Formula & Space group & Theory & Calculated minimum direct band gap [eV] \\
\hline
monoclinic ordered Sc₀.₇₅In₀.₂₅N & C2/c & HSE06 & 2.232 \\